Calculated properties

With DFT (PBEsol), we obtain for orthorhombic CoCr2NiZn2 (Amm2) a cell volume (Z = 2) of 137.5 Å³ and a volume per atom of 11.46 Å³. Calculations on tetragonal Ag2PdY3 (P4/mmm) with DFT-LDA yield a cell volume of 128.5 Å³, a number of formula units Z of 1 and a volume per atom of 21.41 Å³.